Simulation summary

DFT (LDA) run on MnSb2O6 (P-31m) (remark: other calculations of this phase find no net moment) finished: total spin moment = 5.00 μB/formula unit